{"formula": "cubic double perovskite barium bismuth oxide", "case": "p-type conduction", "xc": "HSE06+SOC", "maximum S²σ/τ at room temperature [×10¹⁰ W/(m K² s)]": 41, "maximum S²σ/τ at 600 K [×10¹⁰ W/(m K² s)]": 70, "maximum S²σ/τ at 900 K [×10¹⁰ W/(m K² s)]": 90}
{"formula": "Pd2AgAl3", "sg": "P4/mmm", "xc": "r2SCAN", "imaginary dielectric function ε_2 (interband only) at 3 eV": 11, "imaginary dielectric function ε_2 (interband only) at 5 eV": 5.3}
{"formula": "LaY2Ni9", "sg": "R-3m", "xc": "r2SCAN", "11 component of the elastic stiffness tensor in Voigt notation [GPa]": 210, "12 component of the elastic stiffness tensor in Voigt notation [GPa]": 107, "13 component of the elastic stiffness tensor in Voigt notation [GPa]": 90.8, "33 component of the elastic stiffness tensor in Voigt notation [GPa]": 232, "44 component of the elastic stiffness tensor in Voigt notation [GPa]": 52.9, "14 component of the elastic stiffness tensor in Voigt notation [GPa]": 8.9}
{"formula": "zinc indium selenide", "sg": "P-42m", "case": "-1% biaxial strain in the (001) plane", "xc": "optB88-vdW+U", "elastic strain energy [meV atom⁻¹]": 0.922, "average in-plane stress (σ_xx + σ_yy)/2 (tensile > 0) [GPa]": -0.506}